[r²SCAN+rVV10] orthorhombic SrCaCuSe3 (space group Cmcm, no. 63): mean Bader charge (Sr) = 1.52 e, mean Bader charge (Ca) = 1.47 e, mean Bader charge (Cu) = 0.37 e, mean Bader charge (Se) = -1.12 e
[r2SCAN meta-GGA] orthorhombic YPd4 (space group Imma, no. 74): mean Bader charge (Y) = 1.77 e, mean Bader charge (Pd) = -0.44 e
[r²SCAN+rVV10] C11H15NO2 (space group P21): mean Bader charge (C) = 0.15 e, mean Bader charge (H) = 0.14 e, mean Bader charge (O) = -1.20 e, mean Bader charge (N) = -1.26 e
[r2SCAN meta-GGA] Ba2PdAu (space group Fm-3m): mean Bader charge (Ba) = 1.20 e, mean Bader charge (Pd) = -1.25 e, mean Bader charge (Au) = -1.15 e
[r2SCAN meta-GGA] hexagonal YNb2B6 (space group P6/mmm, no. 191): mean Bader charge (Y) = 1.55 e, mean Bader charge (Nb) = 1.39 e, mean Bader charge (B) = -0.72 e
[r2SCAN meta-GGA] Zr6In2Al (space group P-62m): mean Bader charge (Zr) = 0.83 e, mean Bader charge (In) = -1.62 e, mean Bader charge (Al) = -1.74 e
[r2SCAN meta-GGA] Fr3MnH6 (space group Fm-3m): mean Bader charge (Fr) = 0.76 e, mean Bader charge (Mn) = 1.20 e, mean Bader charge (H) = -0.58 e
[r2SCAN meta-GGA] triclinic Sr4Y3F17 (space group P1, no. 1): mean Bader charge (Sr) = 1.74 e, mean Bader charge (Y) = 2.41 e, mean Bader charge (F) = -0.83 e
[r2SCAN meta-GGA] tetragonal K2PdF5 (space group P4/mmm, no. 123): mean Bader charge (K) = 0.92 e, mean Bader charge (Pd) = 1.55 e, mean Bader charge (F) = -0.68 e
[r2SCAN meta-GGA] tetragonal MnPd5Ge (space group P4/mmm, no. 123): mean Bader charge (Mn) = 0.97 e, mean Bader charge (Pd) = -0.31 e, mean Bader charge (Ge) = 0.56 e
[r²SCAN+rVV10] tetragonal Nb2S (space group P4/nmm, no. 129): mean Bader charge (Nb) = 0.58 e, mean Bader charge (S) = -1.15 e
[r2SCAN meta-GGA] tetragonal Sc5Ag4Ga (space group P4/mmm, no. 123): mean Bader charge (Sc) = 1.52 e, mean Bader charge (Ag) = -1.53 e, mean Bader charge (Ga) = -1.49 e
[r2SCAN meta-GGA] orthorhombic BaAuZn2Ga (space group Imm2, no. 44): mean Bader charge (Ba) = 1.28 e, mean Bader charge (Au) = -0.91 e, mean Bader charge (Zn) = -0.11 e, mean Bader charge (Ga) = -0.14 e
[r²SCAN+rVV10] monoclinic C14H18N4O4 (space group P21/c, no. 14): mean Bader charge (C) = 0.44 e, mean Bader charge (H) = 0.22 e, mean Bader charge (O) = -1.29 e, mean Bader charge (N) = -1.25 e
[r²SCAN+U+rVV10] Mn(CO3)(SO4) (space group P21/m): mean Bader charge (Mn) = 2.05 e, mean Bader charge (C) = 2.34 e, mean Bader charge (S) = 4.14 e, mean Bader charge (O) = -1.22 e
[r2SCAN meta-GGA] tetragonal CaRuIrP2 (space group I-4m2, no. 119): mean Bader charge (Ca) = 1.40 e, mean Bader charge (Ru) = -0.14 e, mean Bader charge (Ir) = -0.62 e, mean Bader charge (P) = -0.32 e